{"compound": "Ti4Ru3Al", "space_group": "P4/mmm", "method": "DFT (LDA)", "density of states within about 0.2 eV of the Fermi level [states/eV per atom]": 0.639}
{"compound": "RbKNa2Te2", "space_group": "P4mm", "method": "r2SCAN+rVV10", "volume [Å³ per atom]": 35.5}
{"compound": "Ti5Mn4In", "space_group": "P4/mmm", "method": "DFT (r2SCAN)", "unscreened plasma energy of free electrons [eV]": 3.30, "least unscreened plasma energy over polarisations [eV]": 2.16, "lowest plasmon [eV]": 15.05, "sunlight absorbed by an opaque piece [%]": 44, "daylight through a 10 nm film [%]": 18, "width of hyperbolic range [eV]": 0.00}
{"compound": "half-Heusler DyNiBi", "system": "conduction-band electrons", "method": "r2SCAN + spin-orbit coupling", "remark": "The undoped crystal's own electrons and holes change the coefficient by 10 μV/K or more up to 10¹⁸ per cm³ at 300 K, up to 10¹⁹ at 600 K and up to 10²⁰ at 900 K, and the second set's often at heavier doping and lower temperature too. Those values hang on the gap, and on giving electrons and holes the same relaxation time. In the DFT code and without spin-orbit coupling, HSE06 gives these bands a gap of 0.31 eV", "highest power factor over relaxation time (300 K) [×10¹⁰ W/(m K² s)]": 23, "highest power factor over relaxation time (600 K) [×10¹⁰ W/(m K² s)]": 56, "highest power factor over relaxation time (900 K) [×10¹⁰ W/(m K² s)]": 95}
{"compound": "film of ScNi2(100) on ferroelectric orthorhombic HfO2(100)", "method": "r2SCAN+rVV10", "shortest distance across [Å]": 1.96, "interface dipole [eV]": -0.469}
{"compound": "Rb3MnIn3Br8", "space_group": "R-3m", "method": "r2SCAN+U+rVV10", "volume [Å³ per atom]": 38.7}
{"compound": "La2Pt2Zn", "space_group": "Immm", "method": "hybrid DFT (HSE06)", "lowest optical phonon at the zone centre (negative if imaginary) [cm⁻¹]": 77.10}
{"compound": "HoAlF6", "space_group": "Fm-3m", "method": "DFT (r2SCAN)", "remark": "4f levels left out", "energy above hull [meV/atom]": 48, "density [g/cm³]": 4.10}
{"compound": "Ca3TaNb3N8", "space_group": "R-3m", "method": "DFT (r2SCAN)", "shear modulus [GPa]": 134, "Young's modulus [GPa]": 324, "Poisson ratio": 0.21, "density [g/cm³]": 6.03, "hydrostatic bulk modulus [GPa]": 183, "universal anisotropy index": 0.25}
{"compound": "Sr2Bi2O5", "space_group": "Pnma", "method": "DFT (r2SCAN)", "formation energy [eV per atom]": -2.13}
{"compound": "Ta4Ru", "space_group": "I4/m", "method": "DFT (r2SCAN)", "shear modulus [GPa]": 82.4, "Young's modulus [GPa]": 221, "Poisson ratio": 0.34, "density [g/cm³]": 16.1, "hydrostatic bulk modulus [GPa]": 230, "universal anisotropy index": 0.04}
{"compound": "HfZrO4", "space_group": "P-1", "system": "Hf(i)", "method": "hybrid DFT (HSE06)", "remark": "further charges may be stable", "zero phonon line (hole capture at charge +3) [eV]": 3.07, "relaxation energy (hole capture at charge +3) [eV]": 0.81, "emission peak if radiative (hole capture at charge +3) [eV]": 2.25, "emission width at 300 K (hole capture at charge +3) [eV]": 0.58}